Simulation summary

PET-OMat-S (machine-learned potential) gives YbCu₂ (Fd-3m) a GH of 32.64 GPa, a Hill-averaged Young's modulus of 87.93 GPa, an elastic tensor component C11 of 133.2 GPa, an elastic tensor component C12 of 77.10 GPa, an elastic tensor component C44 of 36.09 GPa and an isotropic Poisson ratio (VRH) of 0.347.
DFT (r2SCAN) gives ordered Hf₃In₀.₇₅Al₀.₂₅ (P4/mmm) a heat of formation of -0.2 eV per atom.
optB86b-vdW gives La2PtMgN (P4/mmm) a volume per atom of 21 Å³/atom.
HSE12s+SOC gives Sr2Ni2Ru2Si3Ge (C2) (+1.5% biaxial strain in the (001) plane) a volume per atom of 18 Å³/atom.
DFT (r2SCAN) predicts that a dilute Sb solute in TiGeSi (C2/c) (remark: it replaces Si; with a chemical potential of -0.27 eV for the replaced atom) has a heat of solution ΔH_sol from the pure element of 0.46 eV.
DFT (r2SCAN) predicts that a FeSi-type chromium monosilicide(110) slab has a surface energy per unit area of 2.0 J/m2.
DFT (r2SCAN) predicts that ZrTaC (Pmmn) (remark: metallic, and in good metals electrons carry most of the heat) has a B/G of 1.94, a longitudinal sound velocity vL of 5.42 km/s, a shear sound velocity of 3.00 km/s, a Debye sound velocity vD of 3.34 km/s, a Debye temperature of 398 K and a minimum phonon thermal conductivity of 1.0 W/(m K).
DFT (r2SCAN) gives Nb₆MoPd (I4/mmm) (under biaxial strain of -0.5% in the (110) plane) a calculated energy band gap of 0.0 eV.
DFT (r2SCAN) predicts that Ca8PtAg2 (C2/m) has a main component Vzz of the EFG tensor at Ag of -1.11 ×10²¹ V/m².
r2SCAN with HSE06 band edges gives Nd incorporated on the Pb sublattice in lead tetraborate (Pmn2₁) (Δμ at the growth limit of lowest defect ΔHf) (remark: further charges may be stable) a midgap formation energy of -0.23 eV.
hybrid DFT (HSE06) predicts that a Fr₂TaOCl₅(100) slab (I4mm) (14.2 Å thin film) has a surface energy per unit area of 0.1 J/m2.
r2SCAN+rVV10 gives the CsBr(110)/TiS₃(001) interface a work of separation of 0.299 J/m2, a shortest nearest-neighbor distance across the interface of 3.66 Å and an interface dipole (ID) of -0.192 eV.